According to DFT-LDA, Cd3PbS4 in Pm-3m has a unit cell volume of 165.9 Å³, a number of formula units Z of 1 and a volume per atom of 20.74 Å³.

At the r2SCAN meta-GGA level, Y₄IrAl₁₂ in Im-3m, #229 shows a conventional cell volume (Z = 2) of 637.8 Å³.

According to optB88-vdW, CaYS₂ in P4/mmm, #123 has a cell volume of 87.09 Å³ and a number of atoms in the cell of 4.

At the r2SCAN meta-GGA level, Ba₂PdF₆ in Cmce, #64 shows a volume of the conventional unit cell (36 atoms) of 656.3 Å³.

According to r²SCAN+U, Mn₂MoO₆ in P4₂/mnm, #136 has a unit cell volume (18 atoms) of 186.1 Å³.

According to DFT (PBE), chalcopyrite CuGaSe₂ has a unit cell volume of 376.2 Å³, a number of atoms in the cell of 16 and a volume per atom of 23.51 Å³.

According to DFT-LDA, HgSiS in Pmn21 has a volume of the unit cell (Z = 2) of 118.9 Å³ and a volume per atom of 19.82 Å³.

At the r²SCAN+rVV10 level, Y3PdNiCuSi3 in P-6 shows a volume of the conventional unit cell of 157.4 Å³ and a number of atoms in the cell of 9.

At the optB88-vdW level, NaSbSe₂ in C2/m, #12 shows a unit-cell volume of 208.5 Å³, a number of atoms in the cell of 8 and a volume per atom of 26.07 Å³.

At the rVV10 level, GaSnSe in C2/m, #12 shows a conventional cell volume of 356.8 Å³ and a number of formula units Z of 4.

At the HSE06+D3 level, Hf4TeS3H4Br4 in R3m shows a unit cell volume (hexagonal axes) of 903.6 Å³, a number of formula units Z of 3 and a volume per atom of 18.83 Å³.

According to r2SCAN meta-GGA, Rb₂FBr in P4/mbm, #127 has a unit-cell volume of 244.1 Å³ and a number of atoms in the cell of 8.

According to SevenNet-0 (machine-learned potential), FeTe in P6₃/mmc, #194 has a unit cell volume of 73.18 Å³, a number of formula units Z of 2 and a volume per atom of 18.30 Å³.

At the PBE+D3(BJ) level, BiNbCl₈ in C2/m, #12 shows a unit cell volume of 553.7 Å³, a number of atoms in the cell of 20 and a volume per atom of 27.68 Å³.

At the r2SCAN meta-GGA level, Ti₂SiGe in Pmmm, #47 shows a volume of the conventional unit cell (4 atoms) of 61.00 Å³ and a volume per atom of 15.25 Å³.

According to HSE06 hybrid DFT, Y₂O₂Te in I4/mmm, #139 has a cell volume of 190.8 Å³ and a number of formula units Z of 2.